Calculated properties

| formula | space group | functional | result |
|---|---|---|---|
| AsBi<sub>3</sub>Ga<sub>4</sub> | R3m | r2SCAN+rVV10 | states at Fermi level with spin-orbit coupling 0.05 per eV per atom |
| MnPtZn | P-62m | r2SCAN meta-GGA | states at Fermi level with spin-orbit coupling 0.42 per eV per atom; cohesive energy with spin-orbit coupling 3.82 eV/atom |
| Hf<sub>2</sub>InN | R-3m | r2SCAN meta-GGA | states at Fermi level with spin-orbit coupling 0.35 per eV per atom |
| tetradymite-type Hf<sub>2</sub>PTe<sub>2</sub> | - | r2SCAN+rVV10 | states at Fermi level with spin-orbit coupling 0.30 per eV per atom |
| Au<sub>2</sub>LaPd<sub>5</sub> | I4/mmm | r2SCAN meta-GGA | states at Fermi level with spin-orbit coupling 0.27 per eV per atom |
| Au<sub>2</sub>Eu<sub>3</sub> | R-3 | r2SCAN meta-GGA | states at Fermi level with spin-orbit coupling 0.83 per eV per atom |
| YIrIn2 | Cmcm | r2SCAN meta-GGA | states at Fermi level with spin-orbit coupling 0.54 per eV per atom |
| K2Cu2PuTe4 | C2/m | r2SCAN+rVV10 | states at Fermi level with spin-orbit coupling 0.54 per eV per atom |
| Ir<sub>2</sub>Ni | C2/m | r2SCAN meta-GGA | states at Fermi level with spin-orbit coupling 1.24 per eV per atom; cohesive energy with spin-orbit coupling 5.73 eV/atom |
| GaMnSn | I4/mmm | r2SCAN meta-GGA | states at Fermi level with spin-orbit coupling 0.45 per eV per atom |
| ordered Hf<sub>0.5</sub>Ti<sub>1.5</sub>Mn | P4/mmm | r2SCAN meta-GGA | states at Fermi level with spin-orbit coupling 1.25 per eV per atom; cohesive energy with spin-orbit coupling 4.43 eV/atom |
| GeTe<sub>4</sub>Y<sub>4</sub> | C2/m | r2SCAN+rVV10 | states at Fermi level with spin-orbit coupling 0.03 per eV per atom |
| BiTeTl<sub>3</sub> | P2<sub>1</sub>/m | r2SCAN+rVV10 | states at Fermi level with spin-orbit coupling 0.11 per eV per atom |
| AgPd<sub>2</sub>Pt<sub>4</sub> | C2/m | r2SCAN meta-GGA | states at Fermi level with spin-orbit coupling 1.29 per eV per atom |
| AuCaInY | P4mm | r2SCAN meta-GGA | states at Fermi level with spin-orbit coupling 0.54 per eV per atom |
| Ru₄SmSn₆ | I4̄2m | r2SCAN meta-GGA | states at Fermi level with spin-orbit coupling 0.60 per eV per atom |